First-principles data

rock-salt SnSe (space group Fm-3m) was studied in HSEsol, where its volume of the conventional unit cell (Z = 4) equals 209.4 Å³. Ba8Cd3Cu3Zn2 (space group P1) was studied in SevenNet-l3i5 (machine-learned potential) (remark: doubtful: it relaxed to a cell whose proportions differ from the given one's by over 8%), where its volume of the conventional unit cell (16 atoms) equals 588.2 Å³ and its volume per atom equals 36.76 Å³. Co6PtNi (space group C2/m) was studied in DFT (PBEsol), where its volume of the conventional unit cell equals 177.4 Å³ and its number of formula units Z equals 2. Within r2SCAN meta-GGA, Ti2GeO6 (space group I41/amd) is found to have a volume of the conventional unit cell of 400.7 Å³ and a number of formula units Z of 4. Within r2SCAN meta-GGA, Pb2CdSn2S5 (space group R-3m) is found to have a volume of the conventional unit cell (hexagonal axes) of 735.2 Å³ and a number of formula units Z of 3. Within r2SCAN+rVV10, K2Mn2C12O12·2H2O (space group P21/c) is found to have a volume of the conventional unit cell of 738.5 Å³ and a number of formula units Z of 2. Within r2SCAN meta-GGA, CuMg2InSe4 (space group Cm) is found to have a volume of the conventional unit cell of 407.4 Å³ and a number of formula units Z of 2. CoBr2 (space group P-3m1) was studied in RPBE, where its volume of the conventional unit cell equals 98.55 Å³ and its number of formula units Z equals 1.